Dy3Cu4Ge4 (Immm) by r2SCAN → formation energy per atom -0.70 eV per atom
Y2Ru4Ge3P (P4mm) by r2SCAN → bulk resistivity times mean free path along the axis where the product is largest 18.3 ×10⁻¹⁶ Ω m²
ZrCeN2Te (P21/m) by r2SCAN → n-type DOS effective mass 18 m₀, CB effective density of states at 300 K 1.9e+21 per cm³, E_CB2 − E_CB1 0.00 eV, effective hole mass 0.61 m₀, valence band DOS mass 0.90 m₀, effective density of states in the valence band at 300 K 2.1e+19 per cm³
Ni2Si/Si(001) metal-semiconductor junction by r2SCAN with HSE06 band edges (remark: this method failed a lab check: a barrier's change on adding atoms) → φBn 0.563 eV, φBp 0.556 eV; vs lab value: Ni2Si on Si: Schottky barrier for electrons 0.75 eV (n-type, highest reported value)
GdPt2Si (Pnma) by r2SCAN → Gd-5d N(EF) per eV per Gd atom 0.47, Gd-4f N(EF) per eV per Gd atom 0.022, Pt-5d N(EF) per eV per Pt atom 0.17, Si-3p N(EF) per eV per Si atom 0.27
Rh6MnSc5 (Immm) by r2SCAN → average energy of a set of vacancies 1.86 eV
rock-salt EuO by HSE06 → theoretical smallest valence-to-conduction band separation at the same k-point 0.35 eV, crystallographic density Dx 8.30 g/cm3, ΔE vs. competing phases -143 meV/atom; vs lab value: optical gap 1.11 eV (298 K, optical absorption), density 8.16 g/cm³
WCaBa2O6 (R-3) by r2SCAN → number of electrons in occupied 5p states per Ba atom 5.9, barycentre of the filled part of the Ba 5p band referenced to the valence band edge Ev -10.63 eV, number of electrons in occupied 5d states per W atom 3.1, barycentre of the filled part of the W 5d band referenced to the valence band edge Ev -3.77 eV, number of electrons in occupied 2p states per O atom 5.1, barycentre of the filled part of the O 2p band referenced to the valence band edge Ev -1.75 eV
GaIr3Y2 (R-3m), neutral Y-on-Ga antisite defect, 48-atom cell by OFR2 → mean density of states in a window of roughly ±0.4 eV centred on EF 0.605 states/eV per atom
Co4Pt5Zn (P4/mmm) by PET-OMat-S (machine-learned potential) → formation energy per atom -0.17 eV per atom
BiSc2Se (R-3m), In-on-Sc substitution, 1 in 14 by r2SCAN → substitutional energy 2.37 eV
AgTmSe2 (P212121), Sr-on-Ag substitution by HSE06 (remark: 4f levels left out) → (+/0) donor level above the valence band 2.01 eV, (+/0) donor level below the conduction band 0.04 eV